H₂I₃ (space group Fdd2)
functional: r²SCAN+rVV10
cohesive energy per atom: 1.72 eV/atom
Fermi-level density of states: 0.49 per eV per atom
γ_band: 5.80 mJ/(mol K²)
crystal density: 4.14 g/cm3
energy of formation including the spin-orbit interaction: 0.072 eV/atom

VAl₂ (space group I4₁/amd)
functional: r2SCAN meta-GGA
cohesive energy per atom: 4.20 eV/atom
Fermi-level density of states: 0.45 per eV per atom
γ_band: 3.18 mJ/(mol K²)
crystal density: 4.04 g/cm3